Calculated properties

* orthorhombic Al<sub>8</sub>O<sub>14</sub>Si (space group Pmc2<sub>1</sub>): DFT-r2SCAN V/N 11.3 Å³ per atom
* monoclinic Ag<sub>6</sub>F<sub>5</sub>S (space group C2/m): DFT-r2SCAN V<sub>zz</sub>(S) 4.56 ×10²¹ V/m², η of the EFG at S 0.68, absolute value of eQV_zz/h at the sulfur nucleus 7.65 MHz, highest-frequency S NQR line 4.11 MHz
* triclinic Al<sub>2</sub>O<sub>3</sub> (space group P1): r2SCAN + spin-orbit coupling hole-band spin splitting 0.00 meV, energy separation of the spin-split conduction bands 0.00 meV
* hexagonal InRhY (space group P-62m): DFT-r2SCAN V<sub>zz</sub>(Y) -2.17 ×10²¹ V/m², η of the EFG at Y 0.19, V<sub>zz</sub>(In) -2.47 ×10²¹ V/m², η of the EFG at In 0.46, absolute value of eQV_zz/h at the indium nucleus 46.0 MHz, highest-frequency In NQR line 7.53 MHz
* 2H-Se<sub>2</sub>W, lanthanum incorporated on the tungsten sublattice: DFT-HSE06 (remark: further charges may be stable) photoluminescence linewidth at 300 K for recombination of a conduction-band electron with the defect in charge state 0 0.18 eV
* cubic perovskite BaO<sub>3</sub>Ti, at 12 GPa: DFT (LDA) computed min. direct gap 1.896 eV; vs experiment: BaO3Ti (Pm-3m) at ambient pressure: band gap 3.41 eV (thermal gap from high-temperature equilibrium conductivity (above 600 C), conductivity minimum vs PO2)
* NaFeF6 (space group P42nm): r2SCAN+U effective density of states for holes at T = 300 K 3.5e+20 cm⁻³, E(VB) − E(VB−1) in the spin channel of the valence-band maximum 0.00 eV, absolute VBM↑–VBM↓ separation 0.25 eV
* Ni3Zn4 (space group R-3m): DFT-r2SCAN hyperbolic bandwidth 0.00 eV, average interband dielectric loss factor ε″ over the 800–2500 nm band 29
* orthorhombic BaPd<sub>2</sub>Sb (space group Pmmn), 121Sb Mössbauer spectroscopy: r2SCAN+rVV10 antimony isomer shift referenced to InSb 2.02 mm/s, quadrupole coupling eQV_zz at the Sb site 4.54 mm/s, V<sub>zz</sub>(Sb) -10.3 ×10²¹ V/m², η of the EFG at Sb 0.27
* 4H-SiC (space group P63mc), B on C's site next to a vacancy of Si: DFT-HSE06 (remark: B_C–v_Si can rearrange into a lower defect; another spin is within 0.1 eV) total magnetisation (charge state +3) 0 μB
* AgGa4S7 (space group Pmn21): r2SCAN+rVV10 V/N 23.9 Å³ per atom
* orthorhombic CaMg<sub>2</sub>O<sub>4</sub>V (space group Cmmm): HISS (remark: not the ground state) max. Γ phonon freq. (computed cell) 613.7 cm⁻¹, max. atomic spin moment m<sub>s</sub> 2.416 μB, energy relative to the composition-weighted average of Mg<sub>3</sub>VO<sub>4</sub> and Ca<sub>3</sub>VO<sub>4</sub> in their Cmmm forms 76.62 meV/atom
* orthorhombic Au<sub>6</sub>Mg<sub>5</sub>Sc (space group Immm): DFT-r2SCAN real part of the dielectric function at 633 nm -21, imaginary part of the dielectric function at 633 nm 14
* hexagonal AgAuZn<sub>2</sub>Zr<sub>2</sub> (space group P-6m2), at 7.5 GPa: DFT-PBEsol average DOS within approximately ±0.2 eV of the Fermi level 0.487 states/eV per atom
* orthorhombic CuIrNi (space group Cmcm): DFT-r2SCAN shortest Ni–Cu bond length 2.49 angstrom, shortest Ni–Ir bond length 2.57 angstrom
* orthorhombic IrMnRhV (space group Pmmm), under biaxial strain of +1.5% in the (001) plane: DFT-PBEsol (remark: doubtful) unit-cell parameter a 3.677 angstrom, cell parameter along the b axis 3.825 angstrom, length of lattice vector c 3.730 angstrom, ρ 12.69 g/cc, average nearest-neighbour interatomic distance 2.619 angstrom, shortest Mn nearest-neighbour distance 2.619 angstrom